DFT results

KInGeO4 (space group P21/m) | r2SCAN | formation enthalpy: -1.8 eV per atom
NaAg11Sb4O16 (space group #3) | PBEsol | formation enthalpy: -0.7 eV per atom
Na5Am3O8 (space group #166) | r2SCAN | formation enthalpy: -2.4 eV per atom
TiNi2Pt2 (space group C2/m) | SevenNet-l3i5 (machine-learned potential) | formation enthalpy: -0.6 eV per atom
vacancy-ordered double perovskite K2SnI6 (space group #225) | PBEsol | formation enthalpy: -1.0 eV per atom
Zr3TaSi4 (space group #6) | r²SCAN+SOC | formation enthalpy: -0.8 eV per atom
LaAu2InO4 (space group #12) | r2SCAN | formation enthalpy: -1.8 eV per atom
AgNiAuF6 (space group #163) | r²SCAN+U | formation enthalpy: -1.5 eV per atom
CoRu3As8 (space group P2/m) | r2SCAN | formation enthalpy: -0.4 eV per atom
Hf10Zn4AlGa (space group #65) | r²SCAN+rVV10 | formation enthalpy: -0.2 eV per atom
Cs3KH4 (space group #65) | r²SCAN+D3(BJ) | formation enthalpy: -0.3 eV per atom
Mn2Ge (space group #62) | r2SCAN | formation enthalpy: -0.2 eV per atom
Sc2CoAuGa4 (space group #38) | r2SCAN | formation enthalpy: -0.6 eV per atom
In2AlGa3Se6 (space group #1), ordered, space group P1 | MACE-MPA-0 (machine-learned potential) (remark: doubtful: it includes the strain energy of another functional's geometry) | formation enthalpy: -0.5 eV per atom
Ir4Ru5Ni (space group #123) | BEEF-vdW (remark: doubtful: it includes the strain energy of another functional's geometry) | formation enthalpy: 0.0 eV per atom
Ti2TcCo (space group #225) | r2SCAN | formation enthalpy: -0.5 eV per atom
TiAuAl2 (space group #123) | r2SCAN | formation enthalpy: -0.5 eV per atom
LaIr2 (space group Fd-3m) | PBE+D3 | formation enthalpy: -0.7 eV per atom
Ba3Se2S (space group P-3m1) | r²SCAN+rVV10 | formation enthalpy: -2.4 eV per atom
Rb2AuBi (space group #63) | r²SCAN+rVV10 | formation enthalpy: -0.5 eV per atom
Y2Zn4GaAl3 (space group P-4m2) | r2SCAN | formation enthalpy: -0.4 eV per atom
MnPt2Te6 (space group C2/m) | r²SCAN+rVV10 | formation enthalpy: -0.4 eV per atom
NaCuUS3 (space group #63) | r2SCAN | formation enthalpy: -1.4 eV per atom
RuNi2Al3 (space group #164) | LDA (remark: doubtful: it includes the strain energy of another functional's geometry) | formation enthalpy: -0.7 eV per atom